Computed values

FeMnTi₄ in P4/mmm by r²SCAN -> conventional cell volume 88.62 Å³, number of formula units Z 1
NiO₄U in I4₁md by r2SCAN+U -> conventional cell volume (24 atoms) 307.7 Å³
Cu₂SSnTe₃Zn in P1 by CHGNet 0.3.0 (machine-learned potential) -> conventional cell volume (Z = 1) 216.8 Å³
BGeIn in P6₃/mmc by GGA-PBEsol -> conventional cell volume (6 atoms) 109.8 Å³
Be4FeSi in F-43m by AM05 -> conventional cell volume (24 atoms) 195.8 Å³, volume per atom 8.159 Å³
Al₄CuRh₃ in Im3̄m by r2SCAN-L -> conventional cell volume 213.1 Å³, number of atoms in the cell 16
SrNiCu2 in R3m by GGA-PBEsol -> conventional cell volume (hexagonal axes) 223.1 Å³, number of formula units Z 3, volume per atom 18.59 Å³
Ag₂O₃Ti in C2/c by r²SCAN -> conventional cell volume (48 atoms) 638.4 Å³
Al₄TaTi₃ in C2 by GGA-PBEsol -> conventional cell volume (16 atoms) 256.6 Å³
BrCl₆Co₂Cu₂I in P1 by GGA-PBEsol (remark: doubtful) -> conventional cell volume (12 atoms) 314.3 Å³
Ag₆Cu₆Sb₄Se₁₂Te in I4̄3m by r2SCAN+rVV10 -> conventional cell volume (58 atoms) 1449 Å³
AgNi₂Sn₂ in P3m1 by OFR2 -> conventional cell volume (5 atoms) 83.38 Å³
TaB in Cmcm by r²SCAN -> conventional cell volume 89.84 Å³, number of atoms in the cell 8, volume per atom 11.23 Å³
AgCu₂O₄P in P1̄ by r2SCAN+rVV10 -> conventional cell volume (Z = 8) 750.7 Å³
TiTaN2 in P63/mmc by r²SCAN -> conventional cell volume (8 atoms) 80.56 Å³, volume per atom 10.07 Å³
HfTa2TiO8 in Cmm2 by GGA-PBEsol -> conventional cell volume 279.7 Å³, number of atoms in the cell 24
Al4TiSnO10 in Amm2 by HSE -> conventional cell volume (32 atoms) 336.0 Å³, volume per atom 10.50 Å³
CY₂ electride in R3̄m by GGA-PBEsol -> conventional cell volume (hexagonal axes) 200.5 Å³, number of atoms in the cell 9, volume per atom 22.28 Å³
HfO₅Y₂ in Cmcm by HSE -> conventional cell volume (32 atoms) 494.1 Å³
F₂LiN₂Sc in P2₁/c by GGA-PBEsol -> conventional cell volume 138.4 Å³, number of formula units Z 2
HgS₄Se₂Zn₅ in Cm by GGA-PBEsol -> conventional cell volume 507.5 Å³, number of formula units Z 2
Ga2Te5 in C2/m by HSE06+D3 -> conventional cell volume 455.9 Å³, number of atoms in the cell 14
HgCd3S3Se in R3m by BEEF-vdW -> conventional cell volume (hexagonal axes) 669.2 Å³, number of atoms in the cell 24
As₄Co₆Mg in P6̄m2 by PET-OMat-S (machine-learned potential) -> conventional cell volume (Z = 1) 142.6 Å³, volume per atom 12.96 Å³